Computed values

Crystal	Symmetry	Functional	C_V at 50 K [J/(mol K)]	C_V at 100 K [J/(mol K)]	C_V at 200 K [J/(mol K)]	C_V at 298 K [J/(mol K)]	C_V at 600 K [J/(mol K)]	C_V at 1000 K [J/(mol K)]
Ni2SnZr2	P42/mnm, #136	DFT-r2SCAN	35.5	83.5	112.0	118.5	123.0	124.0